{"compound": "Pt2CuZn4", "space_group": "P21/c", "method": "r2SCAN meta-GGA", "L* value": 81, "CIE a*": 1, "CIE 1976 b* coordinate": 6, "metric chroma C*_ab": 6}
{"compound": "MgSnP2O8", "space_group": "C2/m", "system": "+1% biaxial strain in the (010) plane, other dimensions held", "method": "r2SCAN meta-GGA", "energy relative to the unstrained structure [meV/atom]": 0.797, "mean biaxial stress (tension positive) [GPa]": 1.724}
{"compound": "TaCrC", "space_group": "P4/nmm, tetragonal", "system": "spin polarisation off", "method": "r2SCAN meta-GGA", "ρ [g/cc]": 11.88, "cohesive energy per atom [eV/atom]": 6.62, "N(E_F) [per eV per atom]": 0.454}
{"compound": "SrPbH2O2ClBr", "space_group": "P3m1", "system": "+1.6% uniaxial strain along [11-20]", "method": "DFT (PBEsol)", "computed E_g [eV]": 2.9}